Computed values

AlPOTeSe2 in P1; SevenNet-l3i5 (machine-learned potential); unit cell volume (Z = 1): 165.2 Å³
orthorhombic rubidium sodium hafnium telluride Rb2Na2HfTe4 in #21; r²SCAN+D3(BJ); unit cell volume: 733.6 Å³; number of formula units Z: 2
indium nitride InN; PET-OMat-S+D3(BJ) (machine-learned potential); unit cell volume (Z = 2): 63.00 Å³
tetragonal C4 O1 Zr8 in #115; PBEsol; unit cell volume: 200.3 Å³; number of atoms in the cell: 13; volume per atom: 15.40 Å³